crystal & symmetry & system & functional & result \\
\hline
monoclinic Ca$_4$SrSe$_5$ & C2/m, monoclinic & holes & r2SCAN+SOC & Seebeck coefficient α for a doping density of 1e+18/cm³ at room temperature 490 μV K⁻¹; Seebeck coefficient α for a doping density of 1e+19/cm³ at room temperature 294 μV K⁻¹; Seebeck coefficient α for a doping density of 1e+20/cm³ at room temperature 122 μV K⁻¹; Seebeck coefficient α for a doping density of 1e+21/cm³ at room temperature 33 μV K⁻¹ \\
monoclinic VPbRbO$_5$ & C2/c, monoclinic & - & DFT-r2SCAN & valence-band separation E$_{v1}$ − E$_{v2}$ 0.00 eV \\
monoclinic GaGeSi$_2$N$_5$ & P2$_1$/m, monoclinic & - & DFT-r2SCAN & formation energy per atom -0.8 eV per atom \\
monoclinic Ta$_2$CrSeS$_5$ & Cm, monoclinic & - & r2SCAN+rVV10 & elastic tensor component C$_{44}$ 9.8 GPa; elastic tensor component C$_{55}$ 11.8 GPa; elastic tensor component C$_{66}$ 53.3 GPa; elastic tensor component C$_{15}$ -2.3 GPa; elastic tensor component C$_{25}$ 3.0 GPa; elastic tensor component C$_{35}$ -0.5 GPa \\
orthorhombic Al$_3$Sc$_5$N$_8$ & Immm, orthorhombic & - & PET-OMAD-S (machine-learned potential) & wavenumber of the lowest-lying optical phonon at the Brillouin zone centre (negative if imaginary) 97.34 cm-1 \\
rhombohedral NaSbSe$_2$ & R3m, rhombohedral & - & DFT-r2SCAN & atomic volume 26 Å3/atom \\
rhombohedral AlGaO$_3$ & R32, rhombohedral & - & DFT-r2SCAN & average on-site harmonic force constant for gallium 308 N/m; average on-site harmonic force constant for aluminum 313 N/m; average on-site harmonic force constant for oxygen 273 N/m \\
Na2SnGeO4 & Pmn21 & - & DFT-r2SCAN & energy above the convex hull 43 meV atom⁻¹; E$_{coh}$ 4.35 eV per atom; density 4.29 g cm⁻³; formation energy E$_f$ calculated with spin–orbit coupling (SOC) -1.766 eV per atom \\